Within HSE06, CoLiKO3 in Cmcm is found to have a largest magnitude of the magnetisation integrated over one Co-centred atomic sphere of 2.10 μ_B and a largest magnitude of the magnetisation integrated over one O-centred atomic sphere of 0.50 μ_B.
AgK2F5 in C2/c was studied in HSE06, where its largest magnitude of the magnetisation integrated over one Ag-centred atomic sphere equals 0.96 μ_B and its largest magnitude of the magnetisation integrated over one F-centred atomic sphere equals 0.17 μ_B.